First-principles data

We ran HSE12 on K2NaYb3S6 (C2/m) and found that its volume of the unit cell is 599.9 Å³ and its number of formula units Z is 2.
We ran DFT-PBEsol on TiPdGe (Pnma) and found that its unit cell volume (Z = 4) is 182.1 Å³ and its volume per atom is 15.17 Å³.
When CaBe3O4 (C2) is calculated with DFT-r2SCAN, the cell volume V is 162.1 Å³, the number of formula units Z is 2 and the volume per atom is 10.13 Å³.
When NbW2 (Fmmm) is calculated with PET-OMat-S (machine-learned potential), the unit-cell volume (12 atoms) is 201.3 Å³.
When BaAgAl2Ge (P4/nmm) is calculated with r2SCAN+rVV10, the conventional cell volume (10 atoms) is 229.8 Å³.
We ran r2SCAN+U on CuNbO3F (P-1) and found that its volume of the conventional unit cell is 150.0 Å³ and its number of formula units Z is 2.
When K3Au3Sb2 (R-3m) is calculated with DFT-HSE06, the conventional cell volume (hexagonal axes) is 754.6 Å³ and the number of formula units Z is 3.
When Sr2InTaO6 (C2/m) is calculated with DFT-HSE06, the unit cell volume is 268.0 Å³ and the number of atoms in the cell is 20.